{"formula": "NaSrCaGeN3", "sg": "C2/m", "case": "gap: HSE06, wavelength: 193, period: 100, width: 30, height: 150", "xc": "r2SCAN with the gap of HSE06, with independent particles", "n (film, λ = 193 nm)": 2.22, "extinction coefficient κ of the film at a wavelength of 193 nm": 1.16}
{"formula": "Co3InSn2", "sg": "P6/mmm", "case": "gap: HSE06, wavelength: 193, period: 100, width: 30, height: 150", "xc": "r2SCAN+rVV10, with independent particles", "n (film, λ = 193 nm)": 1.41, "extinction coefficient κ of the film at a wavelength of 193 nm": 2.43}